DFT results

crystal	symmetry	method	electron MFP at 300 K from r²SCAN [nm]
LiMg2Tl	Fm-3m	phonons alone in r²SCAN, at 300 K	9.8
FeB-type TiSi	Pnma	phonons alone in r²SCAN, at 300 K	16.0
RbSrAu2Sb2	P-3m1	phonons alone in r²SCAN, at 300 K	18.3
SrCaN	R3m	phonons alone in r²SCAN, at 300 K	36.4
Li2ZnGe	P63/mmc	phonons alone in r²SCAN, at 300 K	18.9
NiHg4	Im-3m	phonons alone in r²SCAN, at 300 K	18.2
K2Cd2SnSb	P4mm	phonons alone in r²SCAN, at 300 K	15.3
Ti2SiN	P63/mmc	phonons alone in r²SCAN, at 300 K	10.4